Computed values

According to r2SCAN+rVV10, cubic trifluorosulfonium tetrafluoroborate (space group P2<sub>1</sub>3) has a unit cell volume of 478.1 Å³, a number of formula units Z of 4 and a volume per atom of 13.28 Å³.